Simulation summary

At the r2SCAN level, MgMn<sub>2</sub>S<sub>4</sub> (I4<sub>1</sub>/amd, no. 141) shows a partial DOS of Mn 3d states at E<sub>F</sub> per eV and Mn atom of 0.35 and a partial DOS of S 3p states at E<sub>F</sub> per eV and S atom of 0.27.

According to HSE06, ZnTiNb<sub>2</sub>O<sub>8</sub> (P2, no. 3) has a ΔH<sub>f</sub> of -2.7 eV atom⁻¹.

At the SevenNet-l3i5 (machine-learned potential) level, Y4Zr (I4/m) shows a V/N of 30 Å^3/atom.

At the r2SCAN level, VIr<sub>2</sub>Pd (Ama2, no. 40) shows a shear modulus of 138 GPa, a Young's modulus of 359 GPa, a Poisson ratio of 0.30, a theoretical density of 16.2 g/cm3, a bulk modulus B of 298 GPa and an A<sub>U</sub> of 0.18.

At the PBEsol level, ZrFe5O3 (P31m) (on the lattice of ZrTi5O3) shows a softest optical mode frequency at q = 0 (negative if unstable) of 78.96 cm-1.

At the MACE-MPA-0 (machine-learned potential) level, a neutral Te vacancy (site 4 of 6) in HfZrPtTe6 (P3m1) (36-atom cell, from the pure elements) (remark: doubtful: it includes the strain energy of another functional's geometry) shows a formation energy of 1.5 eV.

At the r²SCAN + SOC level, Ca<sub>4</sub>N<sub>2</sub>S (Cmcm, no. 63) shows an intrinsic σ/τ along the a axis at 900 K of 0.0019 ×10¹⁸ per Ω m s, an intrinsic b-axis conductivity normalised by the relaxation time τ at 900 K of 0.0012 ×10¹⁸ per Ω m s and a σ<sub>cc</sub>/τ at zero doping and T = 900 K of 0.00085 ×10¹⁸ per Ω m s.

According to r2SCAN, Sr<sub>6</sub>Co(CN<sub>2</sub>)<sub>2</sub>N<sub>3</sub> (P2<sub>1</sub>2<sub>1</sub>2, no. 18) has a shear modulus of 28.2 GPa, a Young's modulus of 73.5 GPa, a Poisson ratio of 0.30, a theoretical density of 4.23 g/cm3, a bulk modulus B of 62.5 GPa and an A<sub>U</sub> of 0.19.

According to r²SCAN with HSE06 band edges, vanadium at the Ti position in Ti<sub>2</sub>O(PO<sub>4</sub>)<sub>2</sub> (P-1, no. 2) (atomic position 2i: 0.14, 0.38, 0.31) has an E<sub>ZPL</sub> (hole capture, initial charge 0) of 2.80 eV, a structural relaxation energy after a defect of charge 0 captures a hole of 1.15 eV, an average vibrational quantum for hole capture by a center of charge 0 of 97 meV, a S (Huang–Rhys, lower bound) for h⁺ capture at q = 0 of 11.9 and a luminescence peak if a centre of charge 0 captures a hole radiatively of 1.65 eV.

According to r2SCAN, CeVO<sub>4</sub> (P2<sub>1</sub>/c, no. 14) (remark: the magnetic order is undecided) has a largest atomic magnetic moment of 0.53 μ_B, a volume magnetization μ<sub>0M</sub> of 0.16 T and an energy of the lowest non-ferromagnetic order relative to the ferromagnetic state of 1 meV per magnetic atom.

At the r²SCAN shifted to the HSE06 gap level, Li<sub>2</sub>O<sub>2</sub> (Pnma, no. 62) shows an index of refraction for a-polarized light (589 nm) of 1.51, a refractive index for 589 nm light polarised parallel to the b-axis of 1.88 and a refractive index n<sub>c</sub> at 589 nm of 1.51.

At the r²SCAN and r²SCAN+rVV10 level, HgO (P3221) (remark: signs depend on the cell's orientation) shows a linear electrooptic coefficient r11 (electronic only) of 1.91 pm/V and a linear electrooptic coefficient r41 (electronic only) of 0.00 pm/V.

According to HSEsol, Rh<sub>3</sub>Pd<sub>3</sub>Zn<sub>3</sub>InGa<sub>2</sub> (Cmm2, no. 35) (at 8 GPa) has a V/N of 13 Å^3/atom.

According to PBEsol, ZnAl<sub>2</sub>O<sub>4</sub> spinel (Fd-3m, no. 227) has an average electron effective mass of 0.34 m_e.

According to r2SCAN, ThNiPH (P4/nmm, no. 129) has a V/N of 14 Å^3/atom.

According to HSE06, SrYbSi4N7 (P63mc) has a computed bandgap energy of 3.7 eV.

According to r2SCAN, In<sub>2</sub>AsN (P4/mmm, no. 123) has a softest optical mode frequency at q = 0 (negative if unstable) of -186.9 cm-1.

At the r2SCAN level, GeSi<sub>2</sub>S<sub>6</sub> (C2/c, no. 15) shows a shear modulus of 20.3 GPa, a Young's modulus of 49.2 GPa, a Poisson ratio of 0.21, a theoretical density of 2.59 g/cm3, a bulk modulus B of 27.7 GPa and an A<sub>U</sub> of 1.4.

At the PET-OMAD-S (machine-learned potential) level, V<sub>2</sub>AuC (R3m, no. 160) shows a Hill shear modulus of 75.18 GPa, a Young's modulus E in the Hill approximation of 200.2 GPa, a C<sub>11</sub> of 297.7 GPa, a C<sub>12</sub> of 138.0 GPa, a C<sub>13</sub> of 148.6 GPa and a C<sub>33</sub> of 313.2 GPa.

At the r2SCAN level, Ba7Pd4Au (Cm) shows a V/N of 38 Å^3/atom.

According to r2SCAN, Ag7Al (P4/mmm) has a σ<sub>abs</sub>/V for a small spherical nanoparticle in water at λ = 400–700 nm of 33 μm²/μm³ and a σ<sub>abs</sub>/V for a small spherical nanoparticle in water at λ = 700–1350 nm of 1.1 μm²/μm³.

At the r²SCAN+rVV10 level, AuS3O9F3 (P21/c) shows a computed bandgap energy of 2.1 eV.

According to r²SCAN with HSE06's shift, a-Si$_{0.46}$B$_{0.31}$Ti$_{0.14}$Al$_{0.09}$O$_{1.8}$ (remark: a learned potential made the glass) has a computed Tauc bandgap E<sub>g</sub> of 4.659 eV and a n at 633 nm of 1.582.

According to r²SCAN+rVV10 with HSE06 band edges, P at the S position in RhSF (P3m1, no. 156) (growth conditions giving the lowest defect formation energy) has a formation energy at the VBM for charge state +1 of 3.95 eV, a formation energy at the VBM for charge state 0 of 4.32 eV and a formation energy at the VBM for charge state -1 of 5.39 eV.

At the r²SCAN+rVV10 level, CaInPuBr<sub>6</sub> (P-31c, no. 163) shows a μ_Pu of 4.81 μ_B.

At the r2SCAN level, CaAg<sub>2</sub>AlS<sub>4</sub> (I-42m, no. 121) shows an elastic constant C<sub>11</sub> of 104 GPa, an elastic constant C<sub>12</sub> of 57.9 GPa, an elastic constant C<sub>13</sub> of 34.0 GPa, an elastic constant C<sub>33</sub> of 83.6 GPa, an elastic constant C<sub>44</sub> of 12.7 GPa and an elastic constant C<sub>66</sub> of 17.8 GPa.

According to r2SCAN, Tl<sub>3</sub>CrNp<sub>2</sub>S<sub>6</sub> (C2/m, no. 12) has an electron effective mass along a direction 11° from [100] of 1.9 m_e, a conduction-band effective mass along b of 2.4 m_e and an electron mass 11° off the ab-plane normal of 6.0 m_e.

At the r²SCAN+rVV10 level, Ce3HgO (Pm-3m) shows a B<sub>0</sub> of 70 GPa.

At the HSE06 level, RbAuZrTe3 (P21/m) shows a computed bandgap energy of 0.5 eV.

At the r²SCAN+U level, Ba<sub>2</sub>Cu<sub>2</sub>CrF<sub>12</sub> (P-1, no. 2) shows a minimum Cr–F interatomic distance of 1.80 Å, a minimum Cu–F interatomic distance of 1.86 Å and a minimum Ba–F interatomic distance of 2.71 Å.

According to r2SCAN, HoMgSn (I4/mmm, no. 139) has a ħω_p (intraband, unscreened) of 3.21 eV, a lowest principal unscreened plasma frequency of 2.18 eV, an energy of the lowest-lying plasmon of 13.73 eV, a solar-weighted absorptance of an optically thick sample of 50 %, a luminous transmittance T<sub>lum</sub> for a 10 nm thin film of 27 % and a width of the energy range where the principal components of Re ε differ in sign of 0.00 eV.

According to r²SCAN + SOC, electrons in Al<sub>2</sub>SiSe (I-42d, no. 122) has a Seebeck coefficient S at T = 900 K and doping concentration 1e+18 cm⁻³ of -615 μV K⁻¹, a Seebeck coefficient S at T = 900 K and doping concentration 1e+19 cm⁻³ of -419 μV K⁻¹, a Seebeck coefficient S at T = 900 K and doping concentration 1e+20 cm⁻³ of -231 μV K⁻¹ and a Seebeck coefficient S at T = 900 K and doping concentration 1e+21 cm⁻³ of -89 μV K⁻¹.